Computed values

According to Stillinger-Weber (force field), Zn2SSe in Ima2 has a unit cell volume of 687.1 Å³, a number of formula units Z of 8 and a volume per atom of 21.47 Å³.
At the r2SCAN level, CuNiF8 in #15 shows a unit cell volume of 448.0 Å³ and a number of atoms in the cell of 40.
According to WC, Rb2CaH4 in #139 has a unit cell volume (Z = 2) of 288.3 Å³ and a volume per atom of 20.59 Å³.
According to vdW-DF, PdNiSi2 in #31 has a unit cell volume of 116.1 Å³, a number of formula units Z of 2 and a volume per atom of 14.51 Å³.
According to PBEsol, NbVPt6 in #123 has a unit cell volume of 120.2 Å³ and a number of atoms in the cell of 8.
At the r2SCAN+rVV10 level, Lu2Te3 in R-3c shows a unit cell volume (hexagonal axes) of 995.4 Å³ and a number of formula units Z of 6.
At the PET-MAD-S 1.6 (machine-learned potential) level, In4AlN4Sb in R3m shows a unit cell volume (hexagonal axes, Z = 3) of 529.4 Å³.
At the r2SCAN level, BaFeO3 in P4/mbm shows a unit cell volume (10 atoms) of 123.5 Å³ and a volume per atom of 12.35 Å³.
At the WC level, BaSb4O6 in P4/mmm shows a unit cell volume of 180.7 Å³ and a number of formula units Z of 1.
At the HISS+SOC level, Hf3CN2 in #71 shows a unit cell volume of 141.3 Å³ and a number of atoms in the cell of 12.
According to vdW-DF2, Sr2Mn2OSe2F2 in #139 has a unit cell volume (18 atoms) of 346.9 Å³.
At the r2SCAN level, K6MoPO6F5 in #156 shows a unit cell volume of 325.1 Å³ and a number of formula units Z of 1.